First-principles data

LDA gives CdFrI2Cl (space group P4/mmm) (remark: doubtful: it includes the strain energy of another functional's geometry) a ΔH_mix relative to FrCdCl3 (Pm-3m) and FrCdI3 (Pm-3m) of 21.77 meV per atom.